Computed values

KScS2 in R-3m by DFT-r2SCAN => energy to give off solid S 3.92 eV per atom, mass that the first step gives off as S 21.6 %